r²SCAN+rVV10 run on Br4Cl2Rb2Se (I4/mmm, no. 139) finished: E_hull = 4 meV/atom, cohesive energy = 2.60 eV/atom, density = 3.89 g/cm^3
r2SCAN run on In2F3 (P-1) finished: E_hull = 25 meV/atom, cohesive energy = 3.71 eV/atom, density = 5.20 g/cm^3
r2SCAN run on Cd2Cl7Na3 (Cmc21, no. 36) finished: E_hull = 21 meV/atom, cohesive energy = 2.93 eV/atom, density = 3.13 g/cm^3
r2SCAN run on O7P2Rb2Sr (C2/c, no. 15) finished: E_hull = 0.0 meV/atom, cohesive energy = 5.22 eV/atom, density = 3.68 g/cm^3
r2SCAN run on As4K2SiZn3 (C222, no. 21) finished: E_hull = 30 meV/atom, cohesive energy = 2.67 eV/atom, density = 4.29 g/cm^3
r²SCAN+U run on copper(II) aluminate (CuAl2O4) (P1, no. 1) finished: E_hull = 69 meV/atom, density = 4.57 g/cm^3 [expt.: CuAl2O4 (spinel, Fd-3m): density = 4.55 g/cm³ (X-ray density)]
r²SCAN+rVV10 run on Ag2Se6UY2 (P-1, no. 2) finished: E_hull = 36 meV/atom, cohesive energy = 4.80 eV/atom, density = 6.26 g/cm^3, ΔEf with SOC = -1.416 eV/atom
r²SCAN+U run on MnO5Zn4 (Cm, no. 8) finished: E_hull = 9 meV/atom, density = 5.43 g/cm^3
r²SCAN+U run on SrCaCoF6 (P-31c) finished: E_hull = 75 meV/atom, density = 3.57 g/cm^3
r²SCAN+rVV10 run on In4Se8Sn (R3m, no. 160) finished: E_hull = 12 meV/atom, cohesive energy = 3.35 eV/atom, density = 5.75 g/cm^3, ΔEf with SOC = -0.607 eV/atom
r2SCAN run on BaCdO4Sr2 (Cmcm, no. 63) finished: E_hull = 65 meV/atom, cohesive energy = 4.71 eV/atom, density = 5.69 g/cm^3
r²SCAN+rVV10 run on ClI2Y (C2/m, no. 12) finished: E_hull = 26 meV/atom, cohesive energy = 4.10 eV/atom, density = 3.93 g/cm^3, ΔEf with SOC = -1.945 eV/atom
r2SCAN run on HfO6ScTa (P42nm, no. 102) finished: E_hull = 29 meV/atom, cohesive energy = 7.49 eV/atom, density = 7.64 g/cm^3, ΔEf with SOC = -3.556 eV/atom
r2SCAN run on MgZn2(AsO4)2 (P21/c) finished: E_hull = 0.0 meV/atom, cohesive energy = 4.32 eV/atom, density = 4.20 g/cm^3
r²SCAN+rVV10 run on C12H16Cl2N4Ni (P21/c) finished: E_hull = 139 meV/atom, cohesive energy = 4.68 eV/atom, density = 1.67 g/cm^3
r²SCAN+U run on Cr2O7Sr2 (C2/m, no. 12) finished: E_hull = 111 meV/atom, density = 3.64 g/cm^3
r²SCAN+rVV10 run on Ba3Br5Cl (C2/c, no. 15) finished: E_hull = 41 meV/atom, cohesive energy = 4.32 eV/atom, density = 4.26 g/cm^3
r²SCAN+U run on Ba2FeLuO6 (Fm-3m, no. 225) finished: E_hull = 6 meV/atom, density = 7.42 g/cm^3
r²SCAN+rVV10 run on CeLaNa2Se4 (P2/m, no. 10) finished: E_hull = 0.0 meV/atom, cohesive energy = 4.69 eV/atom, density = 4.80 g/cm^3
r2SCAN run on Cu17Mg7O24 (Pmm2, no. 25) finished: E_hull = 45 meV/atom, cohesive energy = 4.42 eV/atom, density = 5.67 g/cm^3
r2SCAN run on AgLuRaS3 (C2/m, no. 12) finished: E_hull = 25 meV/atom, cohesive energy = 4.71 eV/atom, density = 6.70 g/cm^3, ΔEf with SOC = -1.784 eV/atom
r²SCAN+U run on CuNp3O12Tl2 (P-1, no. 2) finished: E_hull = 74 meV/atom, density = 7.13 g/cm^3, ΔEf with SOC = -2.326 eV/atom
r²SCAN+rVV10 run on CeI2Br2 (C2/c) finished: E_hull = 141 meV/atom, cohesive energy = 3.51 eV/atom, density = 4.65 g/cm^3, ΔEf with SOC = -1.470 eV/atom
r²SCAN+rVV10 run on CdCl6InRb (P312, no. 149) finished: E_hull = 15 meV/atom, cohesive energy = 3.07 eV/atom, density = 3.17 g/cm^3
r²SCAN+rVV10 run on C7H5NOS (P-1, no. 2) finished: E_hull = 216 meV/atom, cohesive energy = 5.20 eV/atom, density = 1.60 g/cm^3
r2SCAN run on NASICON-type NTP finished: E_hull = 0.0 meV/atom, cohesive energy = 5.82 eV/atom, density = 2.93 g/cm^3
r²SCAN+U+rVV10 run on B2MnO6Sn2 (C2/m, no. 12) finished: E_hull = 156 meV/atom, density = 4.71 g/cm^3, ΔEf with SOC = -2.004 eV/atom
r²SCAN+rVV10 run on C19H14O3 (P-1, no. 2) finished: E_hull = 196 meV/atom, cohesive energy = 5.36 eV/atom, density = 1.41 g/cm^3
r2SCAN run on HLi2SbSr (Cmcm, no. 63) finished: E_hull = 70 meV/atom, cohesive energy = 2.77 eV/atom, density = 3.72 g/cm^3, ΔEf with SOC = -0.801 eV/atom
r2SCAN run on Cr3Na3S8Sn (R-3m, no. 166) finished: E_hull = 3 meV/atom, cohesive energy = 3.83 eV/atom, density = 3.41 g/cm^3, ΔEf with SOC = -1.124 eV/atom
r²SCAN+rVV10 run on Ba3AlAs3 (Pnma) finished: E_hull = 35 meV/atom, cohesive energy = 4.05 eV/atom, density = 4.94 g/cm^3 [expt.: Ba3AlAs3 (orthorhombic, Cmce): density = 4.87 g/cm³ (200 K, from X-ray cell)]
r²SCAN+rVV10 run on AmBr4La (C2/c, no. 15) finished: E_hull = 0.0 meV/atom, cohesive energy = 4.22 eV/atom, density = 6.29 g/cm^3, ΔEf with SOC = -2.041 eV/atom